Computed values

ZnNi$_2$ZrO$_5$ [#8] was studied in r2SCAN+U, where its unit-cell volume equals 1591 Å³ and its number of atoms in the cell equals 144.
Within PBEsol, Ti$_5$Te$_4$ [#87] is found to have a unit cell volume (18 atoms) of 372.0 Å³ and a volume per atom of 20.66 Å³.
Within r2SCAN, La3CO2 [Fddd] is found to have a unit-cell volume of 1769 Å³ and a number of formula units Z of 16.
Within HSE06, LiMgInO$_3$ [#44] is found to have a unit cell volume of 122.6 Å³, a number of atoms in the cell of 12 and a volume per atom of 10.21 Å³.